Calculations on Y2FeRu3 (No. 166) with r2SCAN + SOC yield a spin-only saturation magnetization μ₀M_s of 0.23 T.
With r2SCAN + SOC, we obtain for TiNi4Rh (No. 216) a spin-only saturation magnetization μ₀M_s of 0.30 T.
Calculations on V2Co4Ni3 (No. 12) with r2SCAN + SOC yield a spin-only saturation magnetization μ₀M_s of 0.62 T.
Calculations on NiPd3Cu4 (P4/mmm) with r2SCAN + SOC yield a spin-only saturation magnetization μ₀M_s of 0.08 T.
With r2SCAN + SOC, we obtain for Ti4TaFe (C2/m) a spin-only saturation magnetization μ₀M_s of 0.06 T.
Calculations on YFe4As2 (No. 136) with r2SCAN + SOC yield a spin-only saturation magnetization μ₀M_s of 1.15 T.
With r2SCAN + SOC, we obtain for ZrMn2Al5 (No. 139) a spin-only saturation magnetization μ₀M_s of 0.53 T.
Calculations on MnCoAl2 (No. 123) with r2SCAN + SOC yield a spin-only saturation magnetization μ₀M_s of 0.47 T.
With r2SCAN + SOC, we obtain for NbCo2Pd (No. 123) a spin-only saturation magnetization μ₀M_s of 0.20 T.
With r2SCAN + SOC, we obtain for Co2AgZn3 (No. 65) a spin-only saturation magnetization μ₀M_s of 0.45 T.
Calculations on TlCrAsO6 (No. 5) with r2SCAN + SOC yield a spin-only saturation magnetization μ₀M_s of 0.23 T.
Calculations on TaNbMnB4 (No. 44) with r2SCAN + SOC yield a spin-only saturation magnetization μ₀M_s of 0.44 T.